First-principles data

1. Hg2As3Br (space group C2/c): G₀W₀@r2SCAN (with r2SCAN's spin-orbit coupling added) calculated minimum direct gap minus fundamental gap from G0W0 with spin-orbit coupling 0.31 eV